{"formula": "Na2Ga11O17", "sg": "R-3m", "xc": "r2SCAN", "difference in %R between polarizations (λ = 633 nm) [points]": 0, "average interband ε2 from 800 to 2500 nm": 1.0, "spectrally averaged (700–1350 nm) volume-normalised absorption of a small nanosphere in water [μm² per μm³]": 20.8, "spectrally averaged (400–700 nm) volume-normalised absorption of a small nanosphere in water [μm² per μm³]": 0.9}
{"formula": "Rb3O", "sg": "P6_3/mcm", "xc": "r2SCAN", "difference in %R between polarizations (λ = 633 nm) [points]": 4, "average interband ε2 from 800 to 2500 nm": 1.68, "spectrally averaged (700–1350 nm) volume-normalised absorption of a small nanosphere in water [μm² per μm³]": 23.4, "spectrally averaged (400–700 nm) volume-normalised absorption of a small nanosphere in water [μm² per μm³]": 14.8}